Simulation summary

* BInPSb (P3m1, no. 156): MACE-MPA-0 (machine-learned potential) cell volume 89.58 Å³, number of formula units Z 1
* fluorite O₂Ti: SevenNet-l3i5 (machine-learned potential) cell volume 113.3 Å³, number of formula units Z 4